DFT (LDA) run on PdSn2 (space group No. 225) finished: conventional cell volume = 260.5 Å³, number of formula units Z = 4
DFT-r2SCAN run on CoPS (space group P21/c) finished: conventional cell volume = 161.0 Å³, number of formula units Z = 4, volume per atom = 13.42 Å³
DFT (LDA) run on BaMg2 (space group No. 194) finished: conventional cell volume = 370.8 Å³, number of atoms in the cell = 12, volume per atom = 30.90 Å³
DFT-r2SCAN run on Cd6Se4TeS (space group Cm) finished: conventional cell volume (24 atoms) = 701.3 Å³